Calculated properties

(100)-oriented IrThSi3 surface (I4mm), slab thickness = 6.4 Å
functional: DFT-PBEsol
N(E) within ~0.2 eV of E_F: 0.569 states/eV per atom

PtNiCa2O6 (C2/m)
functional: r²SCAN+U
fractional change in magnetic moment per fractional change in volume: 1.16
bulk modulus (K): 138 GPa

VMgBiO5 (P21/c), antisite Mg on the Bi sublattice, Δμ at the growth limit of lowest defect ΔH_f
functional: r²SCAN with HSE06 band edges
energy of defect formation with the Fermi level at the gap centre: 1.18 eV

SrMgSi2O6 (C2/c)
functional: DFT-r2SCAN
energy separation ΔE to the next valence band: 0.00 eV

Rb2LiTiF6 (Immm)
functional: r²SCAN+U
DOS effective mass m_d* of the conduction band: 18 m_0
electron effective density of states (Nc) at room temperature: 1.9e+21 per cm³
energy offset of the next same-spin conduction band: 0.00 eV
opposite-spin CB edge relative to the overall CB minimum: 0.62 eV
effective mass (holes): 23 m_0
density of states effective mass of holes: 8.8 m_0

ZrTaMo (Imma)
functional: DFT-r2SCAN
total DOS at the Fermi energy calculated with SOC: 0.96 per eV per atom

Sn3AlPd4Ca2 (P-4m2)
functional: DFT-r2SCAN
average atomic basin volume of calcium from Bader analysis: 14.8 Å^3
average atomic basin volume of palladium from Bader analysis: 25.3 Å^3
average atomic basin volume of aluminum from Bader analysis: 11.9 Å^3
average atomic basin volume of tin from Bader analysis: 23.8 Å^3

Ni9Hf2Ge (P4/mmm)
functional: DFT-r2SCAN
plasma frequency ω_p: 2.08 eV
rms Fermi velocity ⟨v_F²⟩^(1/2): 3.66 ×10⁵ m/s
electrical resistivity times electron MFP: 42.3 ×10⁻¹⁶ Ω m²
ω_p,min: 1.56 eV
largest principal plasma frequency: 2.30 eV
ρλ product along the best axis: 33.7 ×10⁻¹⁶ Ω m²

Mg4AgZn3 (R-3m)
functional: DFT-r2SCAN
B_0: 61 GPa

monoclinic ZrO2 (P21/c), interstitial Fe
functional: r²SCAN with HSE06 band edges
remark: further charges may be stable
zero-phonon energy for electron capture at a centre of charge +3: 3.04 eV
Franck-Condon shift d_FC for capture of an electron by a center of charge +3: 0.82 eV
avg. phonon energy (e⁻ capture at q = +3): 69 meV
lower-bound Huang-Rhys factor for capture of an electron by the defect with charge +3: 11.9
peak photon energy emitted if electron capture by the +3 charge state is radiative: 2.22 eV

RbK2NaI4 (P2/m)
functional: r²SCAN+rVV10
modulus of the sodium nuclear quadrupole coupling e²Qq/h: 0.223 MHz
maximum sodium nuclear quadrupole resonance (NQR) frequency: 0.112 MHz

(100)-oriented NiCs2Cl5 surface (I4mm), slab thickness = 18.0 Å
functional: DFT-r2SCAN
surface ionization potential: 6.7 eV

In3Te2Se2 (C2/m)
functional: r²SCAN+rVV10
V/N: 28 A^3/atom

K2GeBr4 (C2/m), lattice fixed to that of K2SnBr4
functional: rev-vdW-DF2
remark: doubtful: it relaxed to a cell whose proportions differ from the given one's by over 8%
calculated minimum direct band gap: 2.455 eV

Ga5Ni3Zr2 (Cmc21)
functional: DFT-r2SCAN
plasma frequency ω_p: 3.23 eV
rms Fermi velocity ⟨v_F²⟩^(1/2): 4.07 ×10⁵ m/s
electrical resistivity times electron MFP: 20.0 ×10⁻¹⁶ Ω m²
ω_p,min: 1.58 eV
largest principal plasma frequency: 4.83 eV
ρλ product along the best axis: 9.39 ×10⁻¹⁶ Ω m²

Cd5S4Se (R3m)
functional: DFT-HSE06
minimum optical phonon frequency ω_min at the Γ point (imaginary modes negative): 28.35 cm-1

RhRu2Al3 (P4/mmm)
functional: DFT-r2SCAN
E_f: -0.9 eV/atom

CaFe3O5 (Cmcm), at 600 K
functional: r²SCAN+U
lattice thermal conductivity along the a axis: 3.7 W/m·K
b-direction phonon thermal conductivity k_ph: 2.8 W/m·K
c-axis lattice thermal conductivity: 2.7 W/m·K

MnSc2S4 (Fd-3m)
functional: DFT-r2SCAN
average QTAIM charge of Mn: 1.28 e
average QTAIM charge of Sc: 1.89 e
average QTAIM charge of S: -1.27 e

SnNi2Co (P4/mmm)
functional: DFT (LDA)
N(E) within ~0.2 eV of E_F: 1.266 states/eV per atom
mean magnitude of the group velocity on the Fermi surface: 1.548 10⁵ m/s
near-E_F spin polarization: -48.92 %
maximum local spin moment: 0.624 μ_B

Fe2Ca11N10 (Cm)
functional: r²SCAN shifted to the HSE06 gap
n_c(589 nm): 2.47
RI (589 nm, ⊥ bc plane): 2.75
index of refraction along b at a wavelength of 589 nm: 2.83

InDy3C (Pm-3m)
functional: DFT-HSE06
thermopower S (undoped, T = 300 K): -30 μV K⁻¹
thermopower S (undoped, T = 600 K): -27 μV K⁻¹
thermopower S (undoped, T = 900 K): -17 μV K⁻¹

SnAu14Ag (P4/mmm)
functional: DFT-r2SCAN
unscreened Drude plasma energy: 6.85 eV
minimum unscreened plasma energy over polarizations: 6.77 eV
−ε_1/ε_2 at 633 nm: 1.9
solar-weighted absorptance of an optically thick sample: 23 %
luminous transmittance of a 10 nm thick film: 47 %
width of the hyperbolic region: 0.00 eV

TaAlO4 (C2/m), holes
functional: r²SCAN + spin-orbit coupling
S (600 K, doping 1e+18 cm⁻³): 804 μV K⁻¹
S (600 K, doping 1e+19 cm⁻³): 606 μV K⁻¹
S (600 K, doping 1e+20 cm⁻³): 408 μV K⁻¹
S (600 K, doping 1e+21 cm⁻³): 217 μV K⁻¹

Y3ScSi2 (Immm)
functional: DFT-r2SCAN
modulus of rigidity (G): 50.3 GPa
Young's modulus of elasticity: 122 GPa
Poisson's ratio ν: 0.22
volumetric mass density: 4.20 g/cm³
bulk modulus (K): 71.1 GPa
universal anisotropy index A^U: 0.20

Sc2Si9B36C (Cm)
functional: DFT-r2SCAN
C 2p-band center vs. VBM (occupied states): -3.60 eV

A15 AuV3, absolute temperature 300 K
functional: DFT-r2SCAN
median heat-carrier MFP: 56 nm
median group speed of heat-conducting phonon modes: 2.1 km s⁻¹
median relaxation time of heat-carrying phonons: 27 ps

(121)-oriented CrNdGeO5 surface (Pbam)
functional: DFT-r2SCAN
E_surf: 1.5 J/m^2

GaAlO2 (R-3m), holes
functional: HSE06 + spin-orbit coupling
S (600 K, doping 1e+18 cm⁻³): 102 μV K⁻¹
S (600 K, doping 1e+19 cm⁻³): 124 μV K⁻¹
S (600 K, doping 1e+20 cm⁻³): 64 μV K⁻¹

BaIr3B2 (P6/mmm)
functional: DFT (LDA)
V/N: 14 A^3/atom

IrLa2Ba (R3m)
functional: DFT-r2SCAN
La–Ir nearest-neighbor distance: 2.88 angstrom

rutile SnO2, diffusion of the N_{O}-V_{O} complex, charge state +1
functional: DFT-HSE06
remark: this method missed its lab check
diffusion barrier along [0 0 1]: 2.10 eV